Compound & Space group & Functional & Remark & Result \\
\hline
FePd4Cu4 & I4/mmm & r2SCAN & - & unit cell volume 237.6 Å³; number of atoms in the cell 18 \\
CuAu-ordered Ga$_{0.5}$Al$_{0.5}$N & - & PET-MAD-S 1.6+D3(BJ) (machine-learned potential) & - & unit cell volume (4 atoms) 43.21 Å³ \\
EuGaO2Cl & C2/m & r2SCAN & - & unit cell volume 348.2 Å³; number of formula units Z 4; volume per atom 17.41 Å³ \\
BiAs$_3$Se$_3$O$_4$ & #38 & SevenNet-l3i5 (machine-learned potential) & - & unit cell volume 377.2 Å³; number of formula units Z 2 \\
ordered In$_{0.25}$Al$_{0.75}$As$_{0.25}$Sb$_{0.75}$ & #8 & PBEsol & - & unit cell volume 460.3 Å³; number of atoms in the cell 16 \\
In$_2$B$_2$As$_3$Sb & #42 & PET-OMat-S (machine-learned potential) & doubtful: it relaxed to a cell whose proportions differ from the given one's by over 8% & unit cell volume (32 atoms) 703.5 Å³; volume per atom 21.99 Å³ \\
AlSeI & #62 & r²SCAN+rVV10 & - & unit cell volume (Z = 4) 375.8 Å³; volume per atom 31.32 Å³ \\
ordered Mg$_{0.2}$Zn$_{0.8}$Te$_{0.8}$Se$_{0.2}$ & #82 & PBEsol & - & unit cell volume 553.8 Å³; number of atoms in the cell 20; volume per atom 27.69 Å³ \\
Ag$_2$BeGeTe$_3$Se & #1 & PET-OMAD-S (machine-learned potential) & - & unit cell volume (8 atoms) 211.9 Å³; volume per atom 26.48 Å³ \\
Ge2STe & Cm & MACE-MPA-0 (machine-learned potential) & - & unit cell volume 198.5 Å³; number of formula units Z 2 \\
cubic ZrSrO$_3$ & - & PBE & - & unit cell volume (5 atoms) 73.45 Å³; volume per atom 14.69 Å³ \\
ZrSnSe4 & P-3m1 & PBE+D3(BJ) & - & unit cell volume (6 atoms) 150.2 Å³ \\
CsNaGeF6 & P312 & PBEsol+D3(BJ) & - & unit cell volume (Z = 1) 165.8 Å³ \\
Ru$_2$LaGe & #63 & r2SCAN & - & unit cell volume 316.5 Å³; number of atoms in the cell 16 \\
MgLiF$_3$ & #148 & PBEsol & - & unit cell volume (hexagonal axes, 30 atoms) 307.5 Å³ \\
AgAu & #194 & PBE+rVV10L & - & unit cell volume 83.78 Å³; number of formula units Z 2; volume per atom 20.95 Å³ \\
Ga$_4$GeSb$_2$Te & #121 & PET-MAD-S 1.6 (machine-learned potential) & - & unit cell volume (Z = 2) 443.3 Å³ \\
Cr$_2$As & #129 & LDA & - & unit cell volume 74.04 Å³; number of formula units Z 2 \\
NaAs$_3$F$_{10}$ & #173 & r2SCAN & - & unit cell volume 433.2 Å³; number of atoms in the cell 28 \\
BiZnSrH & #156 & LDA & - & unit cell volume 83.43 Å³; number of atoms in the cell 4; volume per atom 20.86 Å³ \\
WP & #187 & PET-OMat-S (machine-learned potential) & - & unit cell volume 29.20 Å³; number of atoms in the cell 2 \\
cubic Ag2O & Pn-3m & r2SCAN & - & unit cell volume 107.6 Å³; number of atoms in the cell 6 \\
Hg$_2$SiS$_4$ & #121 & HSE06 & - & unit cell volume 350.4 Å³; number of formula units Z 2 \\
2H-GaSb & - & PET-OMat-S (machine-learned potential) & - & unit cell volume (Z = 2) 120.1 Å³ \\